Simulation summary

| Formula | Space group | System | Method | Remark | Result |
|---|---|---|---|---|---|
| Ag2 Li1 O4 V1 | No. 82 | - | DFT (r2SCAN) | - | energy above the convex hull 10 meV/atom; cohesive energy (E_coh) 4.60 eV/atom; density ρ 5.34 g cm⁻³ |
| As1 H1 O5 Te1 | No. 14 | - | r2SCAN+rVV10 | without LO-TO splitting | top zone-centre optical mode 2846 cm^-1 |
| O2 Pb1 Pd1 | No. 74 | - | DFT (r2SCAN) | - | vibrational Helmholtz energy A_vib at 50 K 52 meV/atom; vibrational Helmholtz energy A_vib at 100 K 49 meV/atom; vibrational Helmholtz energy A_vib at 200 K 34 meV/atom; vibrational Helmholtz energy A_vib at 298 K 11 meV/atom; vibrational Helmholtz energy A_vib at 600 K -99 meV/atom; vibrational Helmholtz energy A_vib at 1000 K -301 meV/atom |
| Pd8 S1 Sb2 | No. 12 | - | DFT (r2SCAN) | - | average Bader volume of Pd 16.4 Å^3; average Bader volume of Sb 17.1 Å^3; average Bader volume of S 14.0 Å^3 |
| Cd1 Cu2 Ge1 S2 Se2 | No. 5 | Ge-site Sb (Sb_Ge), in the growth that favours it most | r2SCAN with HSE06 band edges | - | formation energy in the +1 charge state with the Fermi level at the valence band maximum 0.62 eV; formation energy in the 0 charge state with the Fermi level at the valence band maximum 1.42 eV; formation energy in the -1 charge state with the Fermi level at the valence band maximum 2.58 eV |
| Al1 Na1 O4 Zr1 | No. 82 | - | TM | - | enthalpy of formation -2.81 eV/atom |
| B2 O9 S2 | No. 5 | at 300 K | r2SCAN+rVV10 | - | v_median of heat carriers along the axis of smallest κ 1.4 km/s; median lifetime of heat-carrying phonons along the direction of lowest thermal conductivity 6.0 ps |
| LiLaNpO5 | C2/c | - | r2SCAN+U | - | average Bader volume of Li 3.1 Å^3; average Bader volume of La 20.2 Å^3; average Bader volume of Np 14.0 Å^3; average Bader volume of O 16.1 Å^3 |
| Ga3 Sn1 V12 | No. 47 | neutral antisite vanadium on the Ga sublattice (site 2 of 2), 32-atom cell | hybrid DFT (HSE06) | - | D(E) averaged from about 0.4 eV below to about 0.4 eV above EF 0.891 states/eV per atom |
| AlP(110)/ZnSe(110) junction | - | - | r2SCAN+rVV10 with HSE06 band edges | - | VBM of AlP relative to ZnSe -0.19 eV |
| Er2 Mg1 Se4 | No. 227 | interstitial H atom (Hᵢ), in the growth that favours it most | r2SCAN+rVV10 with HSE06 band edges | - | formation energy in the +1 charge state with the Fermi level at the valence band maximum 0.47 eV; formation energy in the -1 charge state with the Fermi level at the valence band maximum 3.21 eV |
| Cu1 F6 Ru1 | No. 2 | at 300 K | DFT (r2SCAN) | - | median mean free path of heat carriers 19 nm; κ-weighted median phonon speed 2.7 km/s; thermal-conductivity-weighted median phonon lifetime 6.5 ps |
| Cl6 Os1 Pb1 | No. 15 | - | r2SCAN+rVV10 | - | dNN(Os–Cl) 2.30 Å; dNN(Pb–Cl) 2.97 Å |
| Ba1 F10 Zr2 | No. 15 | interstitial H atom (Hᵢ) | r2SCAN with HSE06 band edges | - | (+/-) thermodynamic transition level above the valence band edge 6.00 eV; (+/-) thermodynamic transition level below the conduction band edge 2.29 eV |
| Au1 Ca1 Zn3 | No. 107 | - | DFT (PBEsol) | - | lowest zone-centre optic mode frequency (negative when imaginary) 73.01 cm^-1 |
| Mn1 O6 Sb1 Sr2 | No. 87 | temperature: 300 | hybrid DFT (HSE06) | - | relative contribution of four-phonon processes to the scattering of heat-carrying modes at 300 K, from the Boltzmann transport equation with HSE06 12.6 %; Λ at κ_cum/κL = 0.5 (HSE06 phonon BTE, 300 K) 14.2 nm |
| Si₂C₂H₃Cl₅ | No. 2 | - | r2SCAN+rVV10 | - | elastic stiffness C44 10.4 GPa; elastic stiffness C55 5.2 GPa; elastic stiffness C66 4.5 GPa; elastic stiffness C14 -1.3 GPa; elastic stiffness C15 -0.5 GPa; elastic stiffness C16 2.4 GPa |
| Ag1 Al2 Co1 | No. 225 | - | PET-OMat-S (machine-learned potential) | - | speed of sound (longitudinal, polycrystalline) 5.267 km/s; shear sound speed (polycrystalline) 2.460 km/s; ΘD (elastic) 342.4 K |
| Ga1 Y2 | No. 139 | - | DFT (r2SCAN) | - | average volume per atom 26.5 Å³/atom |
| Ag2 Co1 I4 | No. 121 | - | r2SCAN+U+rVV10 | - | Weiss temperature -12 K |
| Si₁₋ₓGeₓ (x = 0.78125)/Si₁₋ₓGeₓ (x = 0.5) (substrate: Si₀.₅Ge₀.₅(001)) | - | - | HSE06 with spin–orbit coupling | - | CBM of Si₀.₅Ge₀.₅ relative to Si₀.₂₁₈₇₅Ge₀.₇₈₁₂₅ -0.160 eV; VBM of Si₀.₂₁₈₇₅Ge₀.₇₈₁₂₅ relative to Si₀.₅Ge₀.₅ 0.297 eV; calculated band gap Eg of Si₀.₂₁₈₇₅Ge₀.₇₈₁₂₅ 0.832 eV; calculated band gap Eg of Si₀.₅Ge₀.₅ 0.968 eV |
| As1 Br1 Mg2 | No. 166 | - | DFT (r2SCAN) | - | calculated lowest direct bandgap 1.55 eV |
| Mg4 N3 Zr1 | No. 166 | - | DFT (r2SCAN) | - | enthalpy of formation -0.98 eV/atom |
| S1 Sn3 Y5 | No. 193 | - | DFT (r2SCAN) | - | mean imaginary part of the interband dielectric function from 800 to 2500 nm 21 |